DFT results

Task: estimate the r²SCAN+DMFT at 600 K with a fixed double counting, paramagnetic result for Ir5MnMoRu (space group Amm2, No. 38) (double counting: fixed, bands: r2scan, kelvin: 600).
Answer: paramagnet's gap by DMFT 0.0 eV, lasting local moment by DMFT 1.49 μB and instantaneous local moment by DMFT 2.54 μB